DFT results

Compound & Theory & Remark & Calculated band gap (tail states included) [eV] \\
\hline
amorphous Si65La35 oxide & r2SCAN & a learned potential made the glass & 4.433 \\